Calculated properties

hybrid DFT (HSE06) run on α-quartz SiO2 in P3221, C on Si's site next to Mg on Si's site (remark: C_Si–Mg_Si(+2) can rearrange into a lower defect; the host may rearrange around C_Si–Mg_Si(+2); C_Si–Mg_Si can rearrange into a lower defect; the host may rearrange around Mg_Si(+1); a lower state of Mg_Si(+1) may be missing) finished: pair binding energy (isolated defects minus complex) for (C_Si–Mg_Si)⁺² from C_Si⁺¹ + Mg_Si⁺¹ = 1.28 eV